DFT results

## ordered Mg$_{0.8}$Zn$_{0.2}$Se (No. 160), Zn$_{\mathrm{Se}}$, 3a site, fractional coordinates 0, 0, 0.95, growth limit where the defect forms most readily
r2SCAN+rVV10 with HSE06 band edges results
remark: further charges may be stable
E$_{form}$ (E$_{F}$ at midgap): 3.19 eV

## B1 lead selenide, N$_{\mathrm{Se}}$, at the allowed chemical potentials that minimize its formation energy
r2SCAN+rVV10 with HSE06 band edges results
E$_{form}$ (E$_{F}$ at midgap): 2.82 eV

## Tl$_{2}$GeSe$_{3}$ (No. 2), Ge$_{\mathrm{Se}}$, 2i, frac. coords. 0.48 0.6 0.74, growth conditions minimizing the defect's E$_{form}$
r2SCAN+rVV10 with HSE06 band edges results
remark: further charges may be stable
E$_{form}$ (E$_{F}$ at midgap): 2.11 eV

## ZnGa2SiAs4 (I-42m), Al on Zn's site, in the growth that favours it most
r2SCAN with HSE06 band edges results
E$_{form}$ (E$_{F}$ at midgap): 0.47 eV

## CsTbZnSe3 (Cmcm), Ba on Cs's site, in the growth that favours it most
r2SCAN+rVV10 with HSE06 band edges results
E$_{form}$ (E$_{F}$ at midgap): 0.44 eV

## Ca2Sb2O7 (Imma), La on Ca's site, site 4c at 0.25 0.25 0.25, in the growth that favours it most
r2SCAN with HSE06 band edges results
E$_{form}$ (E$_{F}$ at midgap): -1.27 eV

## Pb$_{4}$O(BO$_{3}$)(PO$_{4}$) (No. 14), V$_{\mathrm{O}}$, site 4e, (x, y, z) = (0.21, 0.72, 0.16), μ limit with the lowest defect E$_{form}$
r2SCAN with HSE06 band edges results
remark: further charges may be stable
E$_{form}$ (E$_{F}$ at midgap): 0.64 eV

## epsilon-Bi2O3 (Pccn), Mg on Bi's site, in the growth that favours it most
r2SCAN with HSE06 band edges results
E$_{form}$ (E$_{F}$ at midgap): 1.50 eV

## Zn3Se2S (Cc), Zn vacancy, site 4a at 0.02 0.42 0.01, in the growth that favours it most
r2SCAN with HSE06 band edges results
E$_{form}$ (E$_{F}$ at midgap): 1.09 eV

## barium dititanate (No. 62), V$_{\mathrm{O}}$, 4c site (0.27, 0.25, 0.72), most favorable growth conditions for this defect
r2SCAN with HSE06 band edges results
remark: further charges may be stable
E$_{form}$ (E$_{F}$ at midgap): -1.31 eV

## MgTe$_{2}$O$_{5}$ (No. 60), Cl$_{\mathrm{O}}$, 8d (0.19, 0.21, 0.18), at the defect's most favourable chemical potentials
r2SCAN with HSE06 band edges results
E$_{form}$ (E$_{F}$ at midgap): 1.98 eV

## GeSeS (No. 14), V$_{\mathrm{S}}$, at the allowed chemical potentials that minimize its formation energy
r2SCAN+rVV10 with HSE06 band edges results
E$_{form}$ (E$_{F}$ at midgap): 0.92 eV

## CaSc$_{2}$S$_{4}$ (No. 62), Mg$_{\mathrm{Sc}}$, 4c site (0.06, 0.25, 0.39), most favorable growth conditions for this defect
r2SCAN with HSE06 band edges results
remark: further charges may be stable
E$_{form}$ (E$_{F}$ at midgap): 0.21 eV

## Ba$_{2}$MgGa$_{2}$P$_{4}$ (No. 12), K$_{\mathrm{Ba}}$, at the allowed chemical potentials that minimize its formation energy
r2SCAN with HSE06 band edges results
remark: Its formation energy is below zero at every Fermi level, so either the crystal takes up this defect in bulk, or a competing phase that would limit it isn't listed
E$_{form}$ (E$_{F}$ at midgap): -0.27 eV

## GaSe$_{2}$ (No. 1), N$_{\mathrm{Se}}$, 1a site, fractional coordinates 0.5, 0.89, 0.24, growth limit where the defect forms most readily
r2SCAN+rVV10 with HSE06 band edges results
remark: further charges may be stable
E$_{form}$ (E$_{F}$ at midgap): 2.56 eV

## KSrCoH6 (F-43m), Sr on K's site, in equilibrium with the phases into which the crystal would decompose
r2SCAN with HSE06 band edges results
remark: further charges may be stable
E$_{form}$ (E$_{F}$ at midgap): -1.73 eV